Calculated properties

formula	symmetry	system	method	result
PtCoO2	#166	-	GGA-PBEsol	lowest optical phonon at the zone centre (negative if imaginary) 161.1 cm⁻¹; mean linear thermal expansion coefficient at 300 K 5.440 10⁻⁶/K; thermal expansion coefficient across the c axis at 300 K 6.152 10⁻⁶/K; thermal expansion coefficient along the c axis at 300 K 4.018 10⁻⁶/K; mean Grüneisen parameter at 300 K 1.463; heat capacity at constant pressure at 300 K 71.52 J/(mol K)
PbAg2S2	#164	-	r²SCAN	lowest optical phonon at the zone centre (negative if imaginary) 42.94 cm⁻¹; mean linear thermal expansion coefficient at 300 K 23.97 10⁻⁶/K; thermal expansion coefficient across the c axis at 300 K 24.64 10⁻⁶/K; thermal expansion coefficient along the c axis at 300 K 22.64 10⁻⁶/K; mean Grüneisen parameter at 300 K 2.591; heat capacity at constant pressure at 300 K 127.50 J/(mol K)
HfPdSi	#62	-	PET-OMAD-S (machine-learned potential)	lowest optical phonon at the zone centre (negative if imaginary) 104.5 cm⁻¹; mean linear thermal expansion coefficient at 300 K 8.883 10⁻⁶/K; mean Grüneisen parameter at 300 K 1.842; heat capacity at constant pressure at 300 K 69.21 J/(mol K); entropy at 298.15 K 91.08 J/(mol K)
Sc2InYN4	#65	-	PET-OMAD-S (machine-learned potential)	lowest optical phonon at the zone centre (negative if imaginary) 124.2 cm⁻¹; mean linear thermal expansion coefficient at 300 K 10.67 10⁻⁶/K; mean Grüneisen parameter at 300 K 2.183; heat capacity at constant pressure at 300 K 164.40 J/(mol K); entropy at 298.15 K 161.84 J/(mol K)
K2ScRuO6	Fm-3m	-	PET-OMAD-S (machine-learned potential)	lowest optical phonon at the zone centre (negative if imaginary) 148.3 cm⁻¹; mean linear thermal expansion coefficient at 300 K 7.336 10⁻⁶/K; mean Grüneisen parameter at 300 K 1.138; heat capacity at constant pressure at 300 K 201.7 J/(mol K); entropy at 298.15 K 205.4 J/(mol K)
RhIrAl2	#225	-	GGA-PBEsol	lowest optical phonon at the zone centre (negative if imaginary) 181.1 cm⁻¹; mean linear thermal expansion coefficient at 300 K 8.293 10⁻⁶/K; mean Grüneisen parameter at 300 K 2.032; heat capacity at constant pressure at 300 K 91.12 J/(mol K); entropy at 298.15 K 106.12 J/(mol K)
Ca6Mg2N	#225	-	GGA-PBEsol	lowest optical phonon at the zone centre (negative if imaginary) 50.68 cm⁻¹; mean linear thermal expansion coefficient at 300 K 17.23 10⁻⁶/K; mean Grüneisen parameter at 300 K 1.092; heat capacity at constant pressure at 300 K 220.77 J/(mol K); entropy at 298.15 K 311.40 J/(mol K)
CuPd	#187	-	GGA-PBEsol	lowest optical phonon at the zone centre (negative if imaginary) 107.1 cm⁻¹; mean linear thermal expansion coefficient at 300 K 12.05 10⁻⁶/K; thermal expansion coefficient across the c axis at 300 K 12.93 10⁻⁶/K; thermal expansion coefficient along the c axis at 300 K 10.30 10⁻⁶/K; mean Grüneisen parameter at 300 K 2.200; heat capacity at constant pressure at 300 K 49.22 J/(mol K)
CoAsTe	#31	-	r²SCAN	lowest optical phonon at the zone centre (negative if imaginary) 120.5 cm⁻¹; mean linear thermal expansion coefficient at 300 K 8.881 10⁻⁶/K; mean Grüneisen parameter at 300 K 1.448; heat capacity at constant pressure at 300 K 70.71 J/(mol K); entropy at 298.15 K 89.16 J/(mol K)
Be4CdTe5	#119	-	PET-OMAD-S (machine-learned potential)	lowest optical phonon at the zone centre (negative if imaginary) 43.06 cm⁻¹; mean linear thermal expansion coefficient at 300 K 6.851 10⁻⁶/K; mean Grüneisen parameter at 300 K 0.757; heat capacity at constant pressure at 300 K 216.1 J/(mol K); entropy at 298.15 K 315.9 J/(mol K)
layered hexagonal MgMoN2	-	at 12 GPa	GGA-PBEsol	lowest optical phonon at the zone centre (negative if imaginary) 133.9 cm⁻¹; mean linear thermal expansion coefficient at 300 K 4.349 10⁻⁶/K; thermal expansion coefficient across the c axis at 300 K 4.151 10⁻⁶/K; thermal expansion coefficient along the c axis at 300 K 4.743 10⁻⁶/K; mean Grüneisen parameter at 300 K 1.398; heat capacity at constant pressure at 300 K 65.04 J/(mol K)
ScAl2Si2	#164	-	GGA-PBEsol	lowest optical phonon at the zone centre (negative if imaginary) 158.5 cm⁻¹; mean linear thermal expansion coefficient at 300 K 10.38 10⁻⁶/K; mean Grüneisen parameter at 300 K 1.332; heat capacity at constant pressure at 300 K 111.55 J/(mol K); entropy at 298.15 K 124.10 J/(mol K)